Simulation summary

Compound & Symmetry & Case & Method & Remark & Result \\
\hline
BaLu2O4 & Cmcm & - & r2SCAN & - & shear modulus of elasticity 66 GPa; Young's modulus E 170 GPa \\
HfNbS & Pnma & - & r2SCAN & - & ρ_calc 10.11 g/cc; energy relative to competing phases 220 meV atom⁻¹; energy of cohesion 6.16 eV per atom; D(EF) 0.49 per eV per atom \\
HfPd₄Pt₄ & I4/mmm & - & r2SCAN & metallic, and in good metals electrons carry most of the heat & B/G 3.12; speed of sound (longitudinal) 4.34 km s⁻¹; transverse elastic wave velocity vt 2.06 km s⁻¹; Debye sound velocity vD 2.31 km s⁻¹; Debye temp. 276 K; glass limit of κ_lat 0.76 W/m·K \\
CaMgPtGa₂ & Imm2 & - & r2SCAN & - & heat of formation -0.69 eV per atom \\
CaAu₂SiTe₄ & I222 & - & r²SCAN+rVV10 & - & linear pressure coefficient of Eg -291 meV/GPa; calculated slope of Eg versus the natural logarithm of volume 6.55 eV; calculated logarithmic volume derivative of the minimum direct bandgap 6.55 eV; B 22.5 GPa \\
Y12Ni6Si & Im-3 & - & r2SCAN & - & closest Ni–Ni contact distance 2.36 angstrom; minimum yttrium–nickel bond distance d_min 2.65 angstrom; minimum yttrium–silicon bond distance d_min 3.43 angstrom \\
MgCoGe₂O₆ & C2/c & - & PBEsol+DMFT at 600 K & - & relative DMFT spectral weight of the magnetic ions at the poorer gap edge (taken as 0 for no gap or a gap set by a wide band) 6 % \\
KAuO2 & Pmmm & - & r2SCAN & - & static εr 7.9 \\
hexagonal TaB₂ & - & - & r²SCAN, harmonic & - & r2SCAN wavenumber of the lowest Γ-point optical phonon (negative when imaginary) 410 cm-1; highest Γ-point phonon frequency without LO-TO splitting (r2SCAN) 808 cm-1; lowest cell-doubling phonon frequency (r2SCAN, negative if imaginary) 106 cm-1; r2SCAN most negative phonon frequency (0 if no imaginary modes) 0 cm-1; maximum phonon frequency (r2SCAN) 829 cm-1; r2SCAN phonon frequency averaged over all modes 458 cm-1 \\
Ta3VGa2C2 & P3m1 & - & r2SCAN & - & vanadium electric field gradient (Vzz) 0.50 ×10²¹ V/m²; V quadrupolar asymmetry parameter ηQ 0.02; modulus of the vanadium nuclear quadrupole coupling e²Qq/h 0.624 MHz; highest pure quadrupole resonance frequency of vanadium 0.134 MHz \\
Ca₂Fe₂CP₂ & C2/m & - & r2SCAN & - & electronic density of states at the Fermi level N(EF) 0.23 per eV per atom \\
CrRhO₄ & Cmmm & - & r²SCAN+U & metallic, and in good metals electrons carry most of the heat & B/G 2.27; speed of sound (longitudinal) 7.99 km s⁻¹; transverse elastic wave velocity vt 4.21 km s⁻¹; Debye sound velocity vD 4.70 km s⁻¹; Debye temp. 651 K; glass limit of κ_lat 2.0 W/m·K \\
Ti₁₀PdSb₅ & I422 & - & r2SCAN & - & plasma frequency 1.82 eV; Fermi-surface rms average of vF 1.98 ×10⁵ m/s; bulk resistivity × electron mean free path 31.5 ×10⁻¹⁶ Ω m²; lowest free-carrier plasma energy 1.31 eV; maximum Drude plasma frequency 2.56 eV; ρλ product along the best axis 17.8 ×10⁻¹⁶ Ω m² \\
AgRhSnS₄ & Imma & Sn-119 Moessbauer spectrometry & r2SCAN & - & chemical isomer shift of tin relative to SnO₂ or CaSnO₃ 1.47 mm/s; electric quadrupole splitting at the tin nucleus 0.62 mm/s; tin electric field gradient (Vzz) -7.32 ×10²¹ V/m²; Sn quadrupolar asymmetry parameter ηQ 0.37 \\
Tc₃Fe₂Si₃ & P6₃/mcm & (101̄0) facet & r2SCAN & - & specific surface energy 2.19 J m-2 \\
Sc₂Hf₆Zr & C2/m & - & r2SCAN & - & average QTAIM atomic volume of Sc 14.3 Å^3; average QTAIM atomic volume of Hf 25.6 Å^3; average QTAIM atomic volume of Zr 24.1 Å^3 \\
CoIrCuGe & F4̄3m & - & r2SCAN & - & L* value 78; a* coordinate in CIELAB color space -2; CIELAB b* 5; CIE 1976 a,b chroma 5 \\
SrLaMgTaO₆ & Pc & Y atom occupying a Sr lattice site, in the growth limit that most favours this defect & r²SCAN with HSE06 band edges & further charges may be stable & E_form at the VBM (q = +1) -3.82 eV; E_form at the VBM (q = 0) 1.01 eV \\
2H-AlN & - & N vacancy defect & HSE06 & shallow levels aren't counted & max. stable charge state 3 e; q_min (most negative stable charge) -2 e \\
TiCu₂Al & Fm3̄m & - & r2SCAN & - & ρ(300 K) 15.6 uOhm cm \\
γ-Bi₂MoO₆ & - & 300 K & r2SCAN & - & size of cubic forces relative to harmonic forces in per cent for classical thermal motion 14; Γ_4ph as a percentage of Γ_total for heat-carrying phonons 11; coherences' conductivity κC as a percentage of total lattice thermal conductivity 34 \\
MoWRhCo & Pmmm & 1 + 1 superlattice & BEEF-vdW & doubtful: it includes the strain energy of another functional's geometry & heat of formation -0.02 eV per atom \\
Fe₄PtPd & F4̄3m & ferromagnetic alignment & WC & doubtful & spin polarization P close to the Fermi level 1.47 % \\
MgVO2 & R-3m & at 600 K & r²SCAN+U & - & 50% quantile of the κL-weighted phonon frequency distribution 153 cm-1; 90% quantile of the κL-weighted phonon frequency distribution 369 cm-1 \\